Simulation summary

We ran r2SCAN+rVV10 with HSE06 band edges on the point defect Sb_S in YSbS3 [P2_1/m] (site 2e at 0.46 0.25 0.33) and found that its zero-phonon transition energy for electron capture by the q = 0 defect is 0.77 eV, its Franck-Condon shift dFC for capture of an electron by a center of charge 0 is 0.68 eV, its mean phonon energy ħω for electron capture at q = 0 is 11 meV, its S (Huang–Rhys, lower bound) for e⁻ capture at q = 0 is 59.2 and its classical NMP barrier (e⁻ capture, initial charge state 0) is 0.00 eV.

When CaMn4Al8 [I4/mmm] is calculated with r2SCAN, the average vacancy-set energy is 1.54 eV.

We ran r2SCAN on La2Ag3AuSi4 [C222] (at 3 GPa) and found that its lattice parameter along the a axis is 6.062 angstrom, its b-axis length is 10.47 angstrom, its cell length c is 6.039 angstrom, its crystal density is 7.893 g/cm3, its average nearest-neighbor distance ⟨dNN⟩ is 2.609 angstrom and its d_min(Au–first shell) is 2.574 angstrom.

When non-crystalline Se-Sb-As-Te (24 at.% Sb, 17 at.% As and 8 at.% Te, balance Se) is calculated with r2SCAN+rVV10 (remark: a learned potential made the glass), the volumetric mass density is 5.03 g/cm3.

We ran r2SCAN on YInWO6 [P4_2nm] and found that its largest linear electro-optic coefficient is 4.97 pm/V, its largest EO figure of merit n³r is 54.3 pm/V and its largest n³r divided by the dielectric constant along the field is 2.52 pm/V.

When BCAO (BaCo2(AsO4)2) [R-3] is calculated with r2SCAN+U, the electron mass m* in the basal (ab) plane is 0.40 m_e and the me*[001] is 0.51 m_e.

When antiperovskite Fe3SnC [Pm-3m] is calculated with r2SCAN, the average volume per atom is 12.1 Å³/atom.

We ran r2SCAN on BaNiSn3 [Pmn2_1] and found that its density of states at the Fermi level is 0.28 per eV per atom.

We ran r2SCAN+rVV10 on cubic SrTe(100)/rhombohedral Ba3As2O8(01-12) and found that its interface separation energy is 0.549 J/m2, its shortest nearest-neighbour distance across the interface is 2.48 angstrom and its interface dipole potential is 1.16 eV.

When LaCoPN [P4/nmm] is calculated with r2SCAN, the mean Bader effective charge QB of La is 1.75 e, the mean Bader effective charge QB of Co is 0.02 e, the mean Bader effective charge QB of P is 0.17 e and the mean Bader effective charge QB of N is -1.94 e.

We ran r2SCAN on CsBeAsO4 [Pna2_1] and found that its G-modulus is 31 GPa and its elastic modulus (E) is 79 GPa.

When Cu2ZnSiSe4 [Pmn21] is calculated with r2SCAN, the elastic stiffness constant C11 is 112 GPa, the elastic stiffness constant C12 is 53.2 GPa, the elastic stiffness constant C13 is 40.5 GPa, the elastic stiffness constant C22 is 112 GPa, the elastic stiffness constant C23 is 41.7 GPa and the elastic stiffness constant C33 is 144 GPa.